Computed values

Crystal  Space group  Method  Result
La$_{4}$CoRh  C2/m  r2SCAN  site-resolved magnetic moment (Co) 0.09 μB
Ba$_{2}$CaBi$_{2}$CuF$_{14}$  C2/c  r2SCAN  site-resolved magnetic moment (Cu) 0.77 μB
TlSrFe$_{2}$Cl$_{8}$  C2/m  r2SCAN+U+rVV10  site-resolved magnetic moment (Fe) 3.71 μB
Hf$_{3}$NbZn$_{8}$  P3m1  r2SCAN  site-resolved magnetic moment (Nb) 0.77 μB
RaPuBr6  R-3  r2SCAN+rVV10  site-resolved magnetic moment (Pu) 4.02 μB; site-resolved magnetic moment (Br) -0.04 μB
Nb5CrMn4  P4/mmm  r2SCAN  site-resolved magnetic moment (Cr) 1.00 μB
NaLiPuCl$_{6}$  P$\bar{3}$1c  r2SCAN+rVV10  site-resolved magnetic moment (Pu) 3.85 μB
FeCo$_{3}$Pt$_{4}$  Pmma  r2SCAN  site-resolved magnetic moment (Fe) 3.35 μB
Zr5Zn2Bi  I4/mcm  r2SCAN  site-resolved magnetic moment (Bi) -0.05 μB
MoFe$_{4}$Ir  F$\bar{4}$3m  r2SCAN  site-resolved magnetic moment (Mo) -1.07 μB; site-resolved magnetic moment (Fe) 2.57 μB; site-resolved magnetic moment (Ir) 0.32 μB
Mn$_{3}$Rh$_{4}$Sb  I4/mmm  r2SCAN  site-resolved magnetic moment (Rh) 0.54 μB
CuVCl$_{4}$  P2/m  r2SCAN+U+rVV10  site-resolved magnetic moment (Cu) -0.37 μB; site-resolved magnetic moment (V) 2.19 μB
Y$_{2}$Fe$_{14}$Ga$_{3}$C$_{2}$  C2/m  r2SCAN  site-resolved magnetic moment (Y) -0.11 μB; site-resolved magnetic moment (C) -0.14 μB
NpRu$_{2}$RhB$_{2}$  Cmmm  r2SCAN  site-resolved magnetic moment (Np) 3.49 μB; site-resolved magnetic moment (Ru) -0.21 μB
HfCoAl$_{4}$  Pmma  r2SCAN  site-resolved magnetic moment (Hf) 0.10 μB; site-resolved magnetic moment (Co) 0.28 μB
Fe$_{2}$Rh  I4/mmm  r2SCAN  site-resolved magnetic moment (Fe) 3.14 μB; site-resolved magnetic moment (Rh) 1.02 μB
Ti$_{4}$CuAlC$_{2}$  P$\bar{6}$m2  r2SCAN  site-resolved magnetic moment (Cu) 0.07 μB
SrLa$_{12}$Co$_{6}$  Im$\bar{3}$  r2SCAN  site-resolved magnetic moment (Sr) 0.06 μB
Cu2TaF8  P-3m1  r2SCAN  site-resolved magnetic moment (Cu) 0.42 μB
Na$_{2}$BaNpCl$_{8}$  P2/m  r2SCAN+rVV10  site-resolved magnetic moment (Np) 2.86 μB
Y$_{6}$PtO$_{12}$  R$\bar{3}$  r2SCAN  site-resolved magnetic moment (Pt) 0.61 μB
K$_{3}$EuSi$_{3}$O$_{8}$(OH)$_{2}$  Pnma  r2SCAN  site-resolved magnetic moment (Eu) 5.91 μB
VNiIr$_{2}$  R$\bar{3}$m  r2SCAN  site-resolved magnetic moment (Ni) 0.28 μB
TiNi$_{6}$In  P4/mmm  r2SCAN  site-resolved magnetic moment (Ti) -0.08 μB